First-principles data

Compound; Symmetry; System; experiment; Theory; Remark; Formation energy [eV per atom]
Ca3WO6; No. 14; -; formation enthalpy -2930.5 kJ/mol (298 K); HSE06+D3; -; -2.94
Ba6PtAu2P; R3; -; -; DFT (r2SCAN); -; -0.77
dolomite (CaMgC2O6); -; -; formation enthalpy -2326.3 kJ/mol (298.15 K); DFT (PBEsol); -; -2.24
Au4AgGa; No. 65; -; -; hybrid DFT (HSE06); -; -0.07
Rb2AcPaTe4; P2/m; -; -; r²SCAN+rVV10; -; -1.43
MgZr2Zn2; Cmmm; -; -; DFT (r2SCAN); -; -0.21
Ti5FeRh4; No. 123; -; -; DFT (r2SCAN); -; -0.69
Bi2SO6; No. 68; -; -; DFT-LDA; doubtful: it includes the strain energy of another functional's geometry; -1.72
Ca2CrO4; No. 33; -; -; r²SCAN+U; -; -2.82
ordered ScTe0.5Se0.25S0.25; No. 160; superlattice, 1/1 stacking; -; PET-OMAD-S (machine-learned potential); -; -1.56
ordered SrNi2Sn0.5Si0.5; No. 164; -; -; DFT (r2SCAN); -; -0.35
Ca2LaSbO6; No. 148; -; -; DFT (r2SCAN); -; -2.83
Ni5Pt2Ga2; No. 12; -; -; DFT (r2SCAN); -; -0.27
ordered Ga0.5Al0.5O; No. 166; -; -; rSCAN; doubtful: it includes the strain energy of another functional's geometry; -2.48
ordered Rb0.5K0.5HgBr3; No. 146; -; -; r²SCAN+rVV10; -; -1.10
ordered Sr0.75Ca0.25Br2; No. 166; -; -; r²SCAN+rVV10; -; -2.35
high-temperature BaGeO3; -; -; -; DFT (r2SCAN); -; -2.49
LaCr2C2; Fddd; -; -; DFT (r2SCAN); -; -0.11
NbAu6Ni; No. 123; -; -; WC; doubtful: it includes the strain energy of another functional's geometry; 0.15
ScxZr1−xAl3 (x = 0.75); No. 221; configurationally random alloy; -; DFT (r2SCAN); -; -0.49
Pt12CuNi2; I4/m; -; -; DFT (PBEsol); -; -0.04
MgB4; Pnma; -; formation enthalpy -105.1 kJ/mol (298 K); r²SCAN+D3; -; -0.18
RbScCl3; No. 194; -; -; HSEsol; -; -2.15
CdGeS; No. 31; -; -; r²SCAN+rVV10; -; -0.45
Y3Mg2Ni2; Cmmm; -; -; DFT (r2SCAN); -; -0.27
Ca3OsO6; No. 14; -; -; DFT (r2SCAN); -; -2.51
Y3CuPbS7; P63; -; -; hybrid DFT (HSE06); -; -1.52
Li2UF5; No. 59; -; -; r²SCAN+U; -; -3.52
Sr2RhHfO6; No. 12; -; -; DFT (r2SCAN); -; -2.75
ordered In0.25Ga0.75N; No. 8; -; -; r²SCANh; -; -0.47
Zn3S2Te; No. 186; -; -; hybrid DFT (HSE06); -; -0.76
Al3GaPAsSb2; Amm2; -; -; DFT-LDA; -; -0.25